We ran r²SCAN on rutile titanium dioxide and found that its K_0 is 235 GPa. Experiment gives it a bulk modulus of 215 GPa (rutile).